Task: estimate the r2SCAN+rVV10 result for rhombohedral SrGe2P2 in No. 166.
Answer: vibrational entropy (50 K) 15.5 J/(mol K), vibrational entropy (100 K) 53.5 J/(mol K), vibrational entropy (200 K) 118.0 J/(mol K), vibrational entropy (298 K) 163.0 J/(mol K), vibrational entropy (600 K) 247.0 J/(mol K) and vibrational entropy (1000 K) 310.0 J/(mol K)